Simulation summary

Calculations on Ge on Y's site next to a vacancy of O in cubic Y2O3 (Ia-3) with DFT-HSE06 yield a metastable (3+/2+) defect level above the top of the valence band of 3.22 eV, a metastable (3+/2+) defect level below the bottom of the conduction band of 2.44 eV, a metastable (2+/+) defect level above the top of the valence band of 2.22 eV, a metastable (2+/+) defect level below the bottom of the conduction band of 3.44 eV, a metastable (+/0) defect level above the top of the valence band of 4.31 eV and a metastable (+/0) defect level below the bottom of the conduction band of 1.35 eV. Calculations on the V$_{\mathrm{In}}$–Si$_{\mathrm{Ga}}$ center in ZnGaInO$_{4}$ (P2/m) (alloy with ordered site occupancy) with DFT-r2SCAN (remark: Si_Ga–v_In(+1) can rearrange into a lower defect; the host may rearrange around Si_Ga–v_In(+1); Si_Ga–v_In(0) can rearrange into a lower defect; Si_Ga–v_In can rearrange into a lower defect) yield a metastable (+/0) defect level above the top of the valence band of -0.16 eV. Calculations on an O$_{\mathrm{i}}$ center in HfO$_{2}$ (Pca2$_{1}$) with DFT-r2SCAN yield a metastable (+/0) defect level above the top of the valence band of 0.15 eV, a metastable (0/-) defect level above the top of the valence band of 1.88 eV and a metastable (-/2-) defect level above the top of the valence band of 1.16 eV. Calculations on Ge on Si's site next to Hf on Si's site in beta-Si3N4 (P63/m) with DFT-HSE06 yield a metastable (0/-) defect level above the top of the valence band of 4.69 eV, a metastable (0/-) defect level below the bottom of the conduction band of 1.09 eV, a metastable (-/2-) defect level above the top of the valence band of 4.07 eV and a metastable (-/2-) defect level below the bottom of the conduction band of 1.70 eV. Calculations on the V$_{\mathrm{Ga}}$–Ca$_{\mathrm{Ga}}$ center in wurtzite GaN with DFT-r2SCAN (remark: the host may rearrange around Ca_Ga–v_Ga(-1); Ca_Ga–v_Ga can rearrange into a lower defect) yield a metastable (-/2-) defect level above the top of the valence band of 1.57 eV. Calculations on the Ta$_{\mathrm{Hf}}$–Sc$_{\mathrm{Hf}}$ center in ZrHfO$_{4}$ (Pc) (alloy with ordered site occupancy) with DFT-HSE06 yield a metastable (-/2-) defect level above the top of the valence band of 5.22 eV, a metastable (-/2-) defect level below the bottom of the conduction band of 0.36 eV, a metastable (2-/3-) defect level above the top of the valence band of 5.30 eV and a metastable (2-/3-) defect level below the bottom of the conduction band of 0.29 eV. Calculations on the V$_{\mathrm{O}}$–N$_{\mathrm{O}}$ center in zircon-type HfSiO$_{4}$ with DFT-HSE06 (remark: the host may rearrange around N_O–v_O(+6); N_O–v_O(+6) may not be converged) yield a metastable (6+/5+) defect level above the top of the valence band of 1.21 eV and a metastable (6+/5+) defect level below the bottom of the conduction band of 6.03 eV.